Calculated properties

- monoclinic GeBiSbTe₄ [P2], point defect Sb_{Bi}⁰ (site 1 of 2), calculated in a cell of 28 atoms: LDA calculated occupied-unoccupied gap 0.000 eV
- trigonal ordered InTe₀.₃₇₅Se₀.₅S₀.₁₂₅ [P3m1], point defect V_{In}⁰ (site 4 of 8), calculated in a cell of 48 atoms: LDA calculated occupied-unoccupied gap 0.000 eV
- VTaO4 [P2/c], neutral O vacancy (next to 1 Ta and 2 V), 24-atom cell: TPSSh calculated occupied-unoccupied gap 0.867 eV, total spin magnetic moment of the cell 8 Bohr magnetons, largest atomic spin magnetic moment 1.852 Bohr magnetons
- triclinic ordered Cd₀.₆Hg₀.₄Se₀.₈Te₀.₂ [P1]: PBEsol calculated occupied-unoccupied gap 0.000 eV
- trigonal Hf₄SnS₃Se₇ [P3m1]: LDA calculated occupied-unoccupied gap 0.143 eV
- orthorhombic Si₄CGe₃ [Pmm2], point defect V_{Si}⁰ (next to 4 Ge), calculated in a cell of 32 atoms: GFN1-xTB (tight binding) calculated occupied-unoccupied gap 0.000 eV